compound & space group & method & result \\
\hline
B2 ScRu & Pm-3m & PET-OMAD-S (machine-learned potential) & volume of the unit cell 31.68 Å³; number of atoms in the cell 2; volume per atom 15.84 Å³ \\
ordered Si0.125Ge0.875 & P-43m & GGA-PBEsol & volume of the unit cell (8 atoms) 180.6 Å³ \\
PbCd3S4 & Cm & r²SCANh & volume of the unit cell (Z = 2) 415.9 Å³ \\
cadmium germanium phosphide & P-4m2 & optB86b-vdW & volume of the unit cell 91.78 Å³; number of atoms in the cell 4 \\